Ir3Pd3Pt4H2 (iridium palladium platinum hydride) in P-4m2, #115; GGA-PBEsol; magnetic moment per formula unit: 0.00 μB
Ba2CaMnSe4 (barium calcium manganese selenide) in P2/m, #10; r²SCAN; magnetic moment per formula unit: 0.00 μB
Cu2TiBr6 (copper titanium bromide) in C2/m, #12; r²SCAN; magnetic moment per formula unit: 0.00 μB
TiCu2P2 (titanium copper phosphide) in P-3m1, #164; r²SCAN; magnetic moment per formula unit: 0.00 μB
Sr2MnO3 (strontium manganese oxide) in Immm, #71; r²SCAN; magnetic moment per formula unit: 3.55 μB
intermetallic TaWNi3Ir3 in P-6m2, #187; r²SCAN; magnetic moment per formula unit: 0.79 μB
Mg3Cr2O9 in Cmcm; r²SCAN; magnetic moment per formula unit: 0.00 μB
LiAg2InF6 (lithium silver indium fluoride) in Fm-3m, #225; r²SCAN; magnetic moment per formula unit: 0.00 μB
intermetallic Co4Al in I4/m, #87; r²SCAN; magnetic moment per formula unit: 6.5 μB
ZrTiMoO6 (zirconium titanium molybdenum oxide) in Cm, #8; r²SCAN (remark: another spin order may be lower); magnetic moment per formula unit: 2.00 μB
CoPtMn in Imm2; LDA (remark: doubtful; other calculations of this phase find no net moment); magnetic moment per formula unit: 0.65 μB
intermetallic Fe2RhPt3 in Cmmm, #65; r²SCAN; magnetic moment per formula unit: 8.50 μB